Calculated properties

orthorhombic RbSc2Cl7 (Cmmm); PET-MAD-S 1.6 (machine-learned potential); wavenumber of the lowest-lying optical phonon at the Brillouin zone centre (negative if imaginary): 48.46 cm^-1